Simulation summary

Within PBEsol, InGa2Sb3 (Imm2) is found to have a cell volume V of 365.8 Å³ and a number of formula units Z of 2. Within PBEsol, Al2B4As5P (Cm) (remark: doubtful: it relaxed to a cell whose proportions differ from the given one's by over 8%) is found to have a cell volume V (24 atoms) of 384.0 Å³. CuHf₃Ir₂ (P2/m) was studied in r2SCAN, where its cell volume V equals 102.5 Å³ and its number of atoms in the cell equals 6. WRu (R-3m) was studied in r2SCAN, where its cell volume V (hexagonal axes) equals 88.70 Å³, its number of atoms in the cell equals 6 and its volume per atom equals 14.78 Å³. BaCdCu2P2 (P-3m1) was studied in SevenNet-0 (machine-learned potential), where its cell volume V (6 atoms) equals 119.1 Å³. Within r2SCAN, La₃Lu₄Th₄ (I4/mmm) is found to have a cell volume V (Z = 2) of 711.5 Å³ and a volume per atom of 32.34 Å³. Within r2SCAN, CrLiO₄ (Cmcm) is found to have a cell volume V of 302.2 Å³ and a number of atoms in the cell of 24. Hf₂NZn (P6₃/mmc) was studied in PET-OMat-S (machine-learned potential), where its cell volume V equals 126.3 Å³, its number of atoms in the cell equals 8 and its volume per atom equals 15.78 Å³.